Simulation summary

Pt2SnSb2Te (space group P21), temperature: 300
functional: r2SCAN+rVV10
share of the heat-carrying phonons' scattering that is by four-phonon collisions at 300 K by the Boltzmann equation in r2SCAN: 3.5 %
free path beyond which half of the heat is carried at 300 K by the Boltzmann equation in r2SCAN: 118.7 nm

Sc<sub>3</sub>AsTe<sub>3</sub> (space group Pm-3m, #221), temperature: 300
functional: r2SCAN+rVV10
share of the heat-carrying phonons' scattering that is by four-phonon collisions at 300 K by the Boltzmann equation in r2SCAN: 12.4 %
free path beyond which half of the heat is carried at 300 K by the Boltzmann equation in r2SCAN: 13.1 nm

Ge<sub>3</sub>Te<sub>4</sub> (space group C2/m, #12), temperature: 300
functional: r2SCAN+rVV10
share of the heat-carrying phonons' scattering that is by four-phonon collisions at 300 K by the Boltzmann equation in r2SCAN: 10.7 %
free path beyond which half of the heat is carried at 300 K by the Boltzmann equation in r2SCAN: 19.2 nm

Zn<sub>4</sub>CoS<sub>5</sub> (space group I-4, #82), temperature: 300
functional: r2SCAN meta-GGA
share of the heat-carrying phonons' scattering that is by four-phonon collisions at 300 K by the Boltzmann equation in r2SCAN: 20.0 %
free path beyond which half of the heat is carried at 300 K by the Boltzmann equation in r2SCAN: 388.6 nm

ZrTeS (space group P-3m1, #164), temperature: 300
functional: r2SCAN+rVV10
share of the heat-carrying phonons' scattering that is by four-phonon collisions at 300 K by the Boltzmann equation in r2SCAN: 5.3 %
free path beyond which half of the heat is carried at 300 K by the Boltzmann equation in r2SCAN: 51.6 nm